DFT results

| Formula | Symmetry | System | Method | Remark | Result | measured |
|---|---|---|---|---|---|---|
| Sr2PtAgN | P4/mmm, No. 123 | - | HSE03 | - | average DOS within approximately ±0.2 eV of the Fermi level 0.324 states/eV per atom | - |
| kotulskite (palladium monotelluride) | P6_3/mmc, No. 194 | +1% biaxial strain in the (0001) plane | r²SCAN | - | average DOS within approximately ±0.2 eV of the Fermi level 0.517 states/eV per atom; mean magnitude of the group velocity on the Fermi surface 5.823 10⁵ m/s; E_strained − E_unstrained 2.098 meV/atom; mean in-plane normal stress in the tension-positive convention 1.584 GPa | - |
| NbNiB2 | Pnma | (001) surface, 4.1 Å film | HSE06 | - | average DOS within approximately ±0.2 eV of the Fermi level 0.445 states/eV per atom | - |
| Hf3B2N | P-3m1 | +2.4% uniaxial strain along [0001] | HSE06 | - | average DOS within approximately ±0.2 eV of the Fermi level 0.270 states/eV per atom; E_strained − E_unstrained 6.882 meV/atom; uniaxial stress (+ tensile, − compressive) 6.833 GPa | - |
| CaPdAlSi2 | I-4m2 | +3.6% biaxial strain in the (100) plane, other dimensions held | HSE06 | - | average DOS within approximately ±0.2 eV of the Fermi level 0.179 states/eV per atom; E_strained − E_unstrained 33.75 meV/atom; mean in-plane normal stress in the tension-positive convention 7.715 GPa | - |
| Ta3Cu4 | I4/mmm, No. 139 | - | SCAN | - | average DOS within approximately ±0.2 eV of the Fermi level 0.688 states/eV per atom | - |
| manganese aluminum (MnAl) | Pm-3m, No. 221 | +1.6% biaxial strain in the (001) plane | HSE06 | - | average DOS within approximately ±0.2 eV of the Fermi level 0.310 states/eV per atom; DOS spin polarization near E_F -54.36 %; maximum atom-resolved spin moment 3.918 μB | unstrained MnAl (τ, P4/mmm): ordered moment 1.94 μB (for Mn) |
| Ta2W3Mo2 | - | (10-11)-oriented slab, about 11 Å thick (on the ordered crystal's own axes), with Al for the outermost Ta | PBEsol | - | average DOS within approximately ±0.2 eV of the Fermi level 0.597 states/eV per atom | - |
| AgSe | I4/m, No. 87 | -1.2% uniaxial strain along [001] | r²SCAN | - | average DOS within approximately ±0.2 eV of the Fermi level 0.330 states/eV per atom; E_strained − E_unstrained 1.314 meV/atom; uniaxial stress (+ tensile, − compressive) -1.486 GPa | - |
| ScPt2Cd | P4/mmm, No. 123 | at 10 GPa | r²SCAN | - | average DOS within approximately ±0.2 eV of the Fermi level 0.248 states/eV per atom; mean magnitude of the group velocity on the Fermi surface 8.453 10⁵ m/s | - |
| Zn7Cu | Fmmm, No. 69 | - | LDA | - | average DOS within approximately ±0.2 eV of the Fermi level 0.303 states/eV per atom | - |
| RhGa3 | Pm-3m, No. 221 | - | LDA | - | average DOS within approximately ±0.2 eV of the Fermi level 0.555 states/eV per atom | - |
| RhPd5 | Cmmm, No. 65 | - | PBEsol | - | average DOS within approximately ±0.2 eV of the Fermi level 2.030 states/eV per atom | - |
| Sr2Ni4Si3 | I-4m2, No. 119 | - | OFR2 | doubtful | average DOS within approximately ±0.2 eV of the Fermi level 0.713 states/eV per atom | - |
| SnS3 | P4/nmm, No. 129 | - | r2SCAN-L | doubtful | average DOS within approximately ±0.2 eV of the Fermi level 0.304 states/eV per atom | - |
| CoIrGe2 | P2_1, No. 4 | +0.8% uniaxial strain along [001] | mBEEF | - | average DOS within approximately ±0.2 eV of the Fermi level 0.323 states/eV per atom | - |